DFT results

| compound | space group | theory | remark | total magnetic moment [μB/formula unit] |
|---|---|---|---|---|
| MnNi3 | Pm-3m | DFT (PBE) | - | 4.38 |
| MnSn₂V₈WO₂₈ | P-1 | DFT (r2SCAN) | - | 0.00 |
| FeCo₇ | P-6m2 | DFT (PBEsol) | - | 13.24 |
| fct CoPt | - | hybrid DFT (HSE06) | doubtful: the cell isn't fully relaxed | 2.69 |
| Er₁₅Ga₂Si₁₄ | Imm2 | r2SCAN+rVV10 | 4f moments left out | 0.00 |
| KZr3N4 | R-3m | r2SCAN+rVV10 | - | 0.00 |
| AgBiO₂ | P2₁/m | DFT (r2SCAN) | - | 0.00 |
| Li₄ThU₃Se₈ | R-3m | DFT (r2SCAN) | - | 0.00 |
| InSbSi₂Se₆ | R3 | rev-vdW-DF2 | - | 0.00 |
| BaLa₂MnO₅ | I4/mcm | PBE+U | - | 0.00 |
| CoCO₃ (cobalt carbonate) | R-3c | LDA+U | - | 0.00 |
| YCo₆Ge₆ | Cmcm | DFT (PBE) | - | 0.00 |
| RuIr2NbO8 | Cmm2 | DFT (r2SCAN) | another spin order may be lower | 1.04 |
| TlFe(CO₃)₂ | R-3 | r2SCAN+U | - | 0.00 |
| La8Ta6SiTeO32 | P1 | r2SCANh | - | 0.00 |
| AgAlTeS | Cc | r2SCAN+rVV10 | - | 0.00 |